Computed values

Calculations on Rb2Se2O7 in C2/c, monoclinic with r2SCAN meta-GGA yield a highest polar longitudinal frequency of 986 cm-1. Calculations on YSc5Au6 in Immm with r2SCAN meta-GGA yield an interband ε2 (3 eV) of 8.0 and an interband ε2 (5 eV) of 7.3. Calculations on BaO2 (001) covered by TiN (100) with r2SCAN+rVV10 with HSE06 band edges (remark: this method failed a lab check: a barrier's change between two metals on one substrate) yield an electron barrier of 1.17 eV and a hole barrier of 2.69 eV. With r2SCAN+D4, we obtain for SrCaBiSbO6 in R3, rhombohedral a mean electronic relative permittivity of 4.553, a long-wavelength refractive index (mean over directions) of 2.134 and a birefringence (extraordinary less ordinary index) of -0.094. Calculations on the vacancy–Ta complex (VSn–TaSn) in rutile tin(IV) oxide in P4_2/mnm, tetragonal with HSE06 hybrid DFT (remark: the host may rearrange around Ta_Sn–v_Sn(0); Ta_Sn–v_Sn can rearrange into a lower defect) yield a transition level above valence band (0/-2) of 1.92 eV and a transition level below conduction band (0/-2) of 0.92 eV. Calculations on MgHf2C (magnesium hafnium carbide) in R3m, rhombohedral with HSE06 hybrid DFT (remark: without LO-TO splitting) yield a highest zone-center phonon frequency of 611 cm⁻¹. Calculations on NaCrU2O8 (sodium chromium uranium oxide) in Cmmm, orthorhombic with r2SCAN+U yield an effective density of valence states at 300 K of 6.6e+19 per cm³, a distance to the next valence band of its spin of 0.26 eV and a distance to the valence top of the other spin of 0.44 eV. With r2SCAN+rVV10, we obtain for SrAs (strontium arsenide) in Pbca, orthorhombic a distance to the next valence band of 0.00 eV. Calculations on ScGa in I41/amd with r2SCAN meta-GGA yield a quadrupole coupling size (Ga) of 9.76 MHz and a highest NQR line (Ga) of 5.48 MHz. Calculations on intermetallic WVRh6 in P-6m2, hexagonal with r2SCAN meta-GGA yield a density of 12.87 g/cm³, a mean distance to the nearest neighbour of 2.663 Å, a lattice constant a of 5.427 Å, a lattice constant c of 4.311 Å and a mean distance from the V site to its 12 nearest neighbours of 2.686 Å. With r2SCAN meta-GGA, we obtain for ScRhCuIn in F-43m an absorption of a small sphere in water (400 to 700 nm) of 18 μm²/μm³ and an absorption of a small sphere in water (700 to 1350 nm) of 7.6 μm²/μm³. Calculations on intermetallic NbRuZn4 in F-43m, cubic with r2SCAN meta-GGA yield a states at the Fermi level per eV per atom of its element (Nb 4d) of 1.88, a states at the Fermi level per eV per atom of its element (Ru 4d) of 0.54 and a states at the Fermi level per eV per atom of its element (Zn 3d) of 0.018. Calculations on FeTiF6 in C2 with r2SCAN+U yield a mean Bader charge (Fe) of 1.67 e, a mean Bader charge (Ti) of 2.60 e and a mean Bader charge (F) of -0.71 e. Calculations on Au3AsS3 in R3c, rhombohedral with r2SCAN meta-GGA (remark: without LO-TO splitting) yield a highest zone-center phonon frequency of 372 cm⁻¹. With r2SCAN+rVV10, we obtain for potassium triiodomercurate(II) in Pna2_1, orthorhombic an isochoric specific heat at 298 K of 0.198 J/(g K). With HSE06 hybrid DFT, we obtain for CaTlO6I in P312, trigonal a computed band gap of 3.23 eV. Calculations on Zn2SnTe4 (zinc tin telluride) in P-42m, tetragonal (evaluated at temperature T = 600 K) with r2SCAN+rVV10 yield a lattice thermal conductivity of 2.2 W/(m K), an isotopically pure lattice thermal conductivity of 2.3 W/(m K), a lattice thermal conductivity in 100 nm grains of 1.6 W/(m K), a lattice thermal diffusivity of 1.7 mm²/s, an isochoric heat capacity of 1.31 MJ/(m³ K) and a heat capacity weighted anharmonic linewidth percent of frequency of 2.7. With r2SCAN meta-GGA, we obtain for YIr2Si2 in P4/nmm a states at the Fermi level of 0.44 per eV per atom. Calculations on KHg2MnBr8 (potassium mercury manganese bromide) in P-1, triclinic with HSE06 hybrid DFT yield a computed band gap of 1.16 eV. With r2SCAN meta-GGA, we obtain for intermetallic Y3Pd3Ga8 in C2/m, monoclinic a mean Bader charge (Y) of 1.68 e, a mean Bader charge (Pd) of -1.10 e and a mean Bader charge (Ga) of -0.22 e. With r2SCAN meta-GGA, we obtain for Mg4SnAs2Se3 in I-4m2 a net magnetic moment of 0.00 μB per atom. Calculations on CsRbTiBr6 (cesium rubidium titanium bromide) in P312, trigonal with r2SCAN+rVV10 yield a hole mass (in the ab plane) of 46 m_e and a hole mass (along c) of 4.3 m_e. Calculations on intermetallic Ti2AuSn in P4/mmm, tetragonal with r2SCAN meta-GGA yield a log moment slope with log volume of 0.75 and a hydrostatic bulk modulus of 128 GPa. Calculations on conduction electrons in Cu2CdSiTe2S2 in Fmm2, orthorhombic with r2SCAN with spin–orbit coupling (remark: The undoped crystal's own electrons and holes change the coefficient by 10 μV/K or more up to 10¹⁹ per cm³ at 900 K, and the second set's often at heavier doping and lower temperature too. Those values hang on the gap, and on giving electrons and holes the same relaxation time. r2SCAN usually makes a gap too narrow. HSE06 gives these bands a gap of 1.14 eV) yield a Seebeck coefficient at 600 K (doping 1e+18 per cm³) of -459 μV/K, a Seebeck coefficient at 600 K (doping 1e+19 per cm³) of -274 μV/K and a Seebeck coefficient at 600 K (doping 1e+20 per cm³) of -117 μV/K.